Compound & Symmetry & System & Functional & Remark & Result \\
\hline
trigonal MoTeSe & P$\bar{3}$m1 & - & r2SCAN+rVV10 & - & sliding energy barrier 2.03 meV Å⁻²; interlayer sliding barrier (at the harder gap if there are two) 4.09 meV Å⁻² \\
BiIn2GaS6 & P21/m & Mg on In's site, site 2e at 0.24 0.25 0.78 & r2SCAN+rVV10 with HSE06 band edges & further charges may be stable & (0/-) thermodynamic transition level above the valence band edge 0.38 eV; (0/-) thermodynamic transition level below the conduction band edge 2.34 eV \\